First-principles data

silver cobalt oxide in P6<sub>3</sub>/mmc
functional: r2SCAN+U
bulk modulus: 188 GPa

AgSeTe<sub>2</sub> in I4/mmm
functional: r2SCAN+rVV10
interband ε<sub>2</sub> at 0.5 eV: 131
interband ε<sub>2</sub> at 0.75 eV: 73
interband ε<sub>2</sub> at 1 eV: 35
interband ε<sub>2</sub> at 1.25 eV: 17
interband ε<sub>2</sub> at 1.5 eV: 9.1
interband ε<sub>2</sub> at 2 eV: 4.4

Cu<sub>4</sub>InRe in F-43m
functional: r²SCAN
remark: without LO-TO splitting
highest optical phonon frequency at Γ: 358 cm^-1

crystalline Ta on top of amorphous ZrO<sub>2</sub>
functional: r²SCAN
remark: a learned potential made the glass
work function of the metal surface exposed by separating the interface: 4.010 eV
unrelaxed W<sub>sep</sub>: 3.527 J/m²

eulytine (bismuth orthosilicate)
functional: BEEF-vdW
single-crystal elastic constant C33: 122 GPa
single-crystal elastic constant C44: 47.4 GPa
single-crystal elastic constant C66: 47.4 GPa

K3PaV2Se6 in C2/m
functional: r2SCAN+rVV10 shifted to the HSE06 gap
refractive index in the long-wavelength limit: 2.42
high-frequency dielectric constant ε<sub>∞</sub>: 5.87
RI at 589 nm: 2.70
long-wavelength refractive-index anisotropy: 0.280
Δn at 589 nm: 0.515
lowest photon energy with direct absorption coefficient α<sub>dir</sub> ≥ 1 μm⁻¹: 2.27 eV

silicon pyrophosphate in P6<sub>3</sub>/m
functional: HSE06
high-frequency dielectric constant ε<sub>∞</sub>: 2.47
refractive index n: 1.57
double refraction: 0.001
reflectance R (hν < E<sub>g</sub>): 0.050
clamped-ion polarisability: 9.12 Å³ per formula unit

GeSi<sub>7</sub>TaW<sub>3</sub> in P4mm
functional: PET-MAD-S 1.6 (machine-learned potential)
E<sub>f</sub>: -0.28 eV/atom

rutile magnesium fluoride, F<sub>i</sub> defect
functional: r2SCAN with HSE06 band edges
ZPL energy for electron capture by the 0 charge state: 6.31 eV
Franck-Condon shift d<sub>FC</sub> for capture of an electron by a center of charge 0: 2.55 eV
peak emission energy E<sub>em</sub> for electron capture at charge 0 (if radiative): 3.76 eV
emission FWHM at 300 K for electron capture in charge state 0: 1.04 eV

ZrTi4Ni2 in Cmmm
functional: r²SCAN
L*: 82
redness (a*): 0.00
b*: 7
chroma C*: 7

Al<sub>2</sub>HfIr in Cmcm, (010) face, 19.1 Å film
functional: r2SCAN+SOC
remark: doubtful: it includes the strain energy of another functional's geometry
γ<sub>surf</sub>: 1.95 J/m²

As<sub>3</sub>Sb in R3m
functional: r2SCAN+rVV10
volume per atom: 23.9 Å³/atom

S<sub>4</sub>SrY<sub>2</sub> in Cmcm, H<sub>i</sub> defect
functional: HSE06
(+1/0) charge transition level above the VBM: 2.22 eV
(+1/0) charge transition level below the CBM: 0.02 eV
(0/-1) charge transition level above the VBM: 2.22 eV
(0/-1) charge transition level below the CBM: 0.02 eV

Au<sub>3</sub>Sn<sub>6</sub>Sr<sub>2</sub> in P-62m
functional: r²SCAN
volume-normalized absorption cross section of a small nanosphere in water (400–700 nm): 13 μm²/μm³
volume-normalized absorption cross section of a small nanosphere in water (700–1350 nm): 4.5 μm²/μm³

Al<sub>3</sub>Ir<sub>8</sub>Sc<sub>4</sub>Si in Pm-3m
functional: r²SCAN
G-modulus: 47 GPa
Young's modulus of elasticity: 131 GPa

Rb<sub>2</sub>S<sub>8</sub>U<sub>3</sub>Zn in R3m
functional: r2SCAN+rVV10
electron effective mass m<sub>n</sub>* (density of states): 4.7 m0
effective density of states in the conduction band at 300 K: 2.6e+20 cm⁻³
energy separation to the next conduction band of the same spin: 0.04 eV
energy of the opposite-spin conduction band minimum above the CBM: 0.90 eV
effective hole mass: 41 m0
m*<sub>DOS</sub>,h: 14 m0

MgNbSc<sub>2</sub> in Cmmm
functional: r²SCAN
resistivity × MFP, worst axis: 16.7 ×10⁻¹⁶ Ω m²

RuZn<sub>3</sub> in I4/mmm
functional: r²SCAN
interband ε<sub>2</sub> at 3 eV: 14
interband ε<sub>2</sub> at 5 eV: 11

TiW<sub>3</sub> in P4/mmm
functional: r²SCAN
a-axis plasma energy: 7.2 eV
ω<sub>p</sub> (E ∥ c): 7.2 eV

Ni2RhCu3 in P21/m
functional: r²SCAN
mean Bader charge on nickel atoms: 0.02 e
mean Bader charge on rhodium atoms: -0.25 e
mean Bader charge on copper atoms: 0.07 e

LaPd<sub>3</sub>S<sub>4</sub> in Pm-3n
functional: r²SCAN
bulk modulus: 108 GPa

ilmenite NiTiO3 in R-3
functional: HSE06
lowest photon energy hν with α ≥ 10 μm⁻¹: 4.326 eV
reflectance R at λ = 589 nm: 15.88 %
RI at 589 nm: 2.325
imaginary part of the refractive index at 589 nm: 0.000
RI at 193 nm: 2.276
imaginary part of the refractive index at 193 nm: 1.067

Ti2Ni in Fd-3m
functional: r²SCAN
per-atom electron population of the occupied Ti(3d) states: 2.9
Ti 3d-band center vs. E<sub>F</sub> (occupied states): -1.75 eV
per-atom electron population of the occupied Ni(3d) states: 8.8
Ni 3d-band center vs. E<sub>F</sub> (occupied states): -2.65 eV

As<sub>3</sub>PSc<sub>4</sub> in Cmmm, -1.5% uniaxial strain along [010]
functional: PET-OMat-S (machine-learned potential)
lowest ω<sub>opt</sub>(Γ) (< 0 if imaginary): 112.5 cm^-1